Formula; Symmetry; Case; Method; Remark; Maximum zone-center phonon frequency (no LO-TO splitting) [1/cm]
α-Ti; P63/mmc; -1.2% biaxial strain in the (0001) plane; GFN1-xTB (tight binding); without LO-TO splitting; 306
Mo2Nb; I4/mmm, No. 139; -; LDA; without LO-TO splitting; 265
Ni2CoPt; R3m, No. 160; -; EAM (force field); without LO-TO splitting; 299
SrGaSnH; P3m1; +0.8% biaxial strain in the (0001) plane; GGA-PBEsol; without LO-TO splitting; 1194